- barium aluminum fluoride Ba3AlF9 (Pnma), Ti_Al center: HSE06 transition level ε(3-/2-) measured from the VBM 8.54 eV, transition level ε(3-/2-) measured down from the CBM 0.41 eV
- TiPb2O6 (P-31m): SevenNet-0 (machine-learned potential) Voigt–Reuss–Hill shear modulus 62.15 GPa, Young's modulus (Voigt–Reuss–Hill average) 160.4 GPa, c11 216.3 GPa, c12 123.0 GPa, c13 86.60 GPa, c33 155.7 GPa
- C12H16AgBF4N4O2 (P-4): r2SCAN+rVV10 and r2SCAN hole Fröhlich coupling constant 13.6, mean LO phonon frequency ωLO 19 meV
- C15H14N2O5W (P21): r2SCAN+rVV10 formation energy relative to the convex hull 296 meV per atom, atomization energy per atom 5.14 eV atom⁻¹, density 2.06 g/cm^3, SOC-corrected formation energy -0.260 eV atom⁻¹